Simulation summary

Task: estimate the r2SCAN+rVV10 with HSE06 band edges result for silver on the magnesium site (Ag_Mg) in GaMgAgSe3 (Cm, no. 8).
Answer: transition level above valence band (0/-1) 0.30 eV and transition level below conduction band (0/-1) 1.00 eV

Task: estimate the r²SCAN result for a neutral vacant manganese site (Va_Mn) in hexagonal GaMn3 (Mn-rich regime).
Answer: defect formation energy 1.04 eV

Task: estimate the r2SCAN + SOC result for negative charge carriers (e⁻) in In2BaO4 (Pnma, no. 62).
Answer: Seebeck coefficient at 300 K (doping 1e+18 per cm³) -329 μV/K, Seebeck coefficient at 300 K (doping 1e+19 per cm³) -147 μV/K and Seebeck coefficient at 300 K (doping 1e+20 per cm³) -44 μV/K

Q: What does r²SCAN give for Sc4AuGa3 (Pmm2)?
A: The mean Bader charge (Sc) is 1.52 e, the mean Bader charge (Au) is -1.96 e and the mean Bader charge (Ga) is -1.37 e.

Q: What does r²SCAN give for the (001) surface of BaGe2P2 (P42mc) (ending in half a plane of Ba over Ba and 2 Ge)?
A: The work function is 2.36 eV.

Q: What does r²SCAN give for BiGa3Pt4Ca2 (P-4m2, no. 115)?
A: The states at the Fermi level is 0.37 per eV per atom.

Task: estimate the PBEsol result for SiGe4C (P3m1, no. 156) (under 1.5 GPa pressure).
Answer: lowest optical phonon at the zone centre (negative if imaginary) 60.67 cm⁻¹

Task: estimate the r²SCAN result for AlNbMn2 (Fm-3m, no. 225).
Answer: net moment 1.30 μB per atom

Q: What does r2SCAN+rVV10 give for Sn6Se5S (C2/m, no. 12)?
A: The reflectance (450 nm) is 68 %, the reflectance (550 nm) is 62 %, the reflectance (633 nm) is 60 % and the reflectance (650 nm) is 60 %.

Q: What does r²SCAN give for Sr2Pd3Sn4Bi (P-4m2)?
A: The states at Fermi level with spin-orbit coupling is 0.37 per eV per atom.

Task: estimate the SOGGA result for Zn4TiTa (Pmmm, no. 47) (at the lattice parameters of ZrTiZn4).
Answer: density of states within about 0.2 eV of the Fermi level 0.648 states/eV per atom

Q: What does r²SCAN give for Ga3AsS3 (Cm)?
A: The electron Frohlich coupling is 0.489, the electron polaron binding is 16 meV, the electron polaron mass is 0.20 m_e, the hole Frohlich coupling is 1.07, the hole polaron binding is 37 meV and the hole polaron mass is 0.92 m_e.